Simulation summary

Task: estimate the r2SCAN result for the (101̄0) surface of AsCoNiO₆ (P3̄1c) (terminated by AsO₂ (out of CoAsO₄), with CoO₂ (out of CoAsO₄) and Ni₂O₄ beneath).
Answer: work function Φ 7.1 eV

Task: estimate the r2SCAN+rVV10 result for the (105) surface of La₅Sb₄Te (Immm).
Answer: work function Φ 3.4 eV

Task: estimate the LDA result for the (100) surface of LaAuGaAl2 (Imm2) (6.5 Å film).
Answer: work function Φ 4.1 eV

Task: estimate the vdW-DF-cx result for the (110) surface of Cu₄MoPt₅ (P4/mmm) (film thickness 3.9 Å).
Answer: work function Φ 5.3 eV

Q: What does r2SCAN give for the (011̄2) surface of Ca₂GePd₃ (R3̄m) (terminated by a half layer of PdGe, with Ca beneath)?
A: The work function Φ is 3.5 eV.

Q: What does HSE06 give for the (0001) surface of NbRu₃ (P6₃/mmc) (film thickness 4.3 Å)?
A: The work function Φ is 4.5 eV.

Task: estimate the r2SCAN result for the (101̄) surface of MoZr₅ (C2/m).
Answer: work function Φ 3.0 eV

Q: What does PBEsol give for a (100) film of Ta6Nb (about 10 Å thick ({210} on the underlying cubic axes))?
A: The work function Φ is 4.2 eV.

Q: What does SOGGA give for a film, in (110) orientation, of AgNi₂Si (around 8 Å in thickness, indices relative to the ordered structure's axes, outermost Ag exchanged for Au)?
A: The work function Φ is 4.8 eV.

Q: What does r2SCAN give for the (110) surface of Sc8As4S3 (C2/m) (ending in Sc (out of 4 Sc) over As2S)?
A: The work function Φ is 2.5 eV.

Q: What does PBEsol give for the (110) surface of BCNiY (P4/nmm) (ISPIN = 1)?
A: The work function Φ is 3.7 eV.

Task: estimate the r2SCAN result for the (100) surface of GaMn₅Se₈ (F4̄3m) (Ga-terminated, with Mn₂Se₂ beneath).
Answer: work function Φ 5.2 eV

Task: estimate the HSE06 result for a film, in (100) orientation, of BaGePRh₂ (≈8 Å thick, Rh → Ir substitution at the outermost Rh sites).
Answer: work function Φ 4.0 eV

Q: What does r2SCAN give for the (011) surface of CuDy₂Ge₆ (Amm2) (terminated by a half layer of Ge, with Dy, Ge and Ge beneath)?
A: The work function Φ is 3.8 eV.

Task: estimate the r2SCAN result for the (100) surface of IrMn₅ (Cmmm).
Answer: work function Φ 4.2 eV

Task: estimate the r2SCAN result for the (0001) surface of Ge₆Mn₆Zr (P6/mmm) (terminated by a half layer of Ge, with Ge beneath).
Answer: work function Φ 5.1 eV